Calculated properties

Calculations on a (110)-oriented Ta$_2$NbRu surface (space group Fm$\bar{3}$m) (11.3 Å thin film) with SevenNet-0 (machine-learned potential) yield a surface formation energy of 2.2 J/m².
With r2SCAN meta-GGA, we obtain for ZrPd$_9$In$_2$ (space group P4/mmm) an interband contribution to ε$_2$ at 3 eV of 12 and an interband contribution to ε$_2$ at 5 eV of 6.8.
With revPBE+D3, we obtain for PbBi$_2$S$_4$ (space group Pnma) a calculated electronic band gap of 1.1 eV.
With r2SCAN+rVV10, we obtain for BaPd$_4$Bi$_{12}$ (space group Im$\bar{3}$) a nearest-neighbour Pd–Bi distance of 2.79 Å and a nearest-neighbour Ba–Bi distance of 3.74 Å.
Calculations on a dilute Cr impurity in LiTbGe (space group P$\bar{6}$2m) with r2SCAN meta-GGA (remark: it replaces Li; 4f moments left out) yield an enthalpy of solution at saturation of 0.18 eV, a ΔV on adding the solute of 0.5 Å³ per solute atom and a μ$_{solute}$ of 3.7 μ_B.
Calculations on Fm$\bar{3}$m Co(100) on a P$\bar{3}$m1 Cs$_2$PtC$_2$(11$\bar{2}$0) substrate with r2SCAN+rVV10 yield a shortest film–substrate distance of 2.14 Å and an interface dipole of 2.56 eV.
Calculations on V$_{\mathrm{Cd}}$ in wurtzite CdSe with r2SCAN+rVV10 with HSE06 band edges (remark: further charges may be stable) yield an E(-/2-) - E$_{VBM}$ of 0.84 eV and an E$_{CBM}$ - E(-/2-) of 0.75 eV.
With r2SCAN+rVV10, we obtain for Cmcm DyCl$_3$(001) on a Pnnm RuAs$_2$(010) substrate a W$_{sep}$ of 0.271 J/m², a shortest film–substrate distance of 2.69 Å and an interface dipole of 0.279 eV.
Calculations on GdNiZn (space group P-62m) with r2SCAN meta-GGA yield a partial DOS of Gd 5d states at E$_F$ per eV and Gd atom of 0.92, a partial DOS of Gd 4f states at E$_F$ per eV and Gd atom of 0.052, a partial DOS of Ni 3d states at E$_F$ per eV and Ni atom of 0.43 and a partial DOS of Zn 3d states at E$_F$ per eV and Zn atom of 0.010.
Calculations on a (111)-oriented K2PtCl6-type Rb$_2$ZrCl$_6$ surface (RbCl$_3$ termination above Zr, from the bulk band edges) with r2SCAN+rVV10 yield a surface IP of 7.2 eV.
Calculations on amorphous 40B$_2$O$_3$–20Al$_2$O$_3$–40ZnO (mol%) with r2SCAN+rVV10 (remark: a learned potential made the glass) yield a ρ of 3.050 g cm⁻³, an elastic modulus (E) of 64.711 GPa, a mean cation coordination number of 3.715, a mean bond distance of 1.677 Å and a formation energy per atom of -2.507 eV/atom.
With r2SCAN+rVV10, we obtain for Y8Ge3Se3S (space group R-3m) a V$_{zz}$(Ge) of 1.87 ×10²¹ V/m², an asymmetry parameter η of the Ge EFG tensor of 0.68, a Ge quadrupolar coupling constant C$_Q$ (absolute value) of 8.87 MHz, a highest Ge NQR frequency of 1.42 MHz, a V$_{zz}$(Se) of -3.59 ×10²¹ V/m² and an asymmetry parameter η of the Se EFG tensor of 0.42.
Calculations on MnAl$_2$AsO$_8$ (space group Cmmm) with r2SCAN+U yield a nearest-neighbour As–O distance of 1.82 Å, a nearest-neighbour Mn–O distance of 1.85 Å and a nearest-neighbour Al–O distance of 1.86 Å.
With r2SCAN+U, we obtain for SrBiFeTiO$_6$ (space group R3) an average second-order on-site IFC of Sr atoms of 109 N/m, an average second-order on-site IFC of Bi atoms of 189 N/m, an average second-order on-site IFC of Fe atoms of 233 N/m, an average second-order on-site IFC of Ti atoms of 360 N/m and an average second-order on-site IFC of O atoms of 171 N/m.
With r2SCAN+rVV10 shifted to the HSE06 gap, we obtain for C$_{12}$H$_{14}$N$_2$O$_6$S (space group C2/c) a direct absorption onset at α = 1 μm⁻¹ of 4.96 eV, a calculated absorption onset energy minus bandgap of 0.05 eV, a direct absorption onset at α = 10 μm⁻¹ of 4.98 eV, a direct-transition absorption coefficient α(589 nm) of 0.00 per μm and an ideal PCE at 0.5 μm absorber thickness (direct transitions only) of 0.0 %.
Calculations on Mo on Mg's site in beta-MgMoO4 (space group C2/m) (site 4i at 0.2 0 0.36) with r2SCAN with HSE06 band edges yield a ZPL energy for electron capture by the +2 charge state of 2.97 eV, a reorganization energy for electron capture by the q = +2 defect of 0.65 eV, a ⟨ħω⟩ (e⁻ capture, initial q = +2) of 85 meV, a Huang–Rhys factor (lower bound) for electron capture in the +2 charge state of 7.7, a classical activation energy for non-radiative electron capture by a centre of charge +2 of 2.05 eV and an E$_{em}$ (radiative e⁻ capture, initial charge +2) of 2.31 eV.
Calculations on Ir$_3$Se$_8$ (space group R$\bar{3}$) with r2SCAN meta-GGA yield a second-order elastic constant C$_{15}$ of 0.6 GPa.
With r2SCAN meta-GGA, we obtain for Y$_2$Rh$_3$Al (space group R$\bar{3}$m) a ħω_p (intraband, unscreened) of 4.10 eV, a smallest principal Drude plasma energy ħω_p of 3.43 eV, a lowest plasmon energy ħω_pl of 11.75 eV, a solar absorptance α$_s$ (opaque) of 41 %, a luminous transmittance T$_{lum}$ for a 10 nm thin film of 19 % and a hyperbolic bandwidth of 0.00 eV.
Calculations on NiMn$_2$Te$_6$ (space group P$\bar{3}$1m) with r2SCAN+rVV10 yield a single-layer total magnetization of 6.47 μB per formula unit, an overall nucleus-to-nucleus thickness of the 2D sheet of 3.06 Å, a relaxation strain of the exfoliated layer of -4.0 %, a repeat distance per layer in the bulk of 5.75 Å and a shortest interlayer contact distance d$_{min}$ of 3.62 Å.
Calculations on La$_2$Ir$_3$AgSb$_4$ (space group P$\bar{4}$m2) with r2SCAN meta-GGA yield a σ$_{abs}$/V for a small spherical nanoparticle in water at λ = 400–700 nm of 16 μm²/μm³ and a σ$_{abs}$/V for a small spherical nanoparticle in water at λ = 700–1350 nm of 8.7 μm²/μm³.
Calculations on n-type carriers in Y$_2$Si(PO$_4$)$_2$(P$_2$O$_7$) (space group P2$_1$2$_1$2) with HSE06+SOC yield a peak thermoelectric power factor per relaxation time at 300 K of 3.0 ×10¹⁰ W/(m K² s), a peak thermoelectric power factor per relaxation time at 600 K of 8.1 ×10¹⁰ W/(m K² s) and a peak thermoelectric power factor per relaxation time at 900 K of 14 ×10¹⁰ W/(m K² s).
With DFT (PBEsol), we obtain for Na$_2$Li$_2$SnO$_4$ (space group C2/m) (ε_[100] = +1.5%, uniaxial) a frequency of the lowest Γ-point optical mode (negative values denote imaginary frequencies) of 145.3 1/cm, an average high-frequency dielectric constant of 3.205 and a directionally averaged long-wavelength refractive index of 1.790.
Calculations on Ni$_3$CuZn$_2$ (space group P4/mmm) with r2SCAN meta-GGA yield a per-atom electron population of the occupied Ni(3d) states of 9.0, a nickel 3d band centre (filled states only, Fermi level at zero) of -1.74 eV, a per-atom electron population of the occupied Cu(3d) states of 9.8, a copper 3d band centre (filled states only, Fermi level at zero) of -2.88 eV, a per-atom electron population of the occupied Zn(3d) states of 10 and a zinc 3d band centre (filled states only, Fermi level at zero) of -7.43 eV.
Calculations on V$_{\mathrm{O}}$ in Ba$_3$Lu$_4$O$_9$ (space group R3) (Wyck. 9b, frac. coords. 0.0 0.54 0.58) with HSE06 hybrid DFT (remark: further charges may be stable) yield an emission FWHM at 300 K for hole capture in charge state +1 of 0.59 eV.